Simulation summary

r2SCAN+rVV10, from the optical spectrum gives rock-salt cadmium telluride in Fm-3m, No. 225 a Drude plasma energy ħω_p of 3.24 eV.
r2SCAN, from the optical spectrum gives monoclinic Rh2In9 in P2_1/c, No. 14 a Drude plasma energy ħω_p of 3.38 eV.
PBEsol, from the optical spectrum gives rhombohedral Hf4CN3 in R-3m, No. 166 (wavelength: 800, thickness: 10) a Drude plasma energy ħω_p of 7.37 eV.
r2SCAN+rVV10, from the optical spectrum predicts that hexagonal SnNbS2 in P6_3/mmc, No. 194 has a Drude plasma energy ħω_p of 4.32 eV.
r2SCAN+rVV10, from the optical spectrum predicts that 1T-Nb2CS2 in P-3m1 has a Drude plasma energy ħω_p of 3.88 eV.